First-principles data

When orthorhombic bismuth(III) sulfide is calculated with PET-OMAD-S+D3(BJ) (machine-learned potential), the volume of the conventional unit cell is 457.5 Å³, the number of formula units Z is 4 and the volume per atom is 22.87 Å³.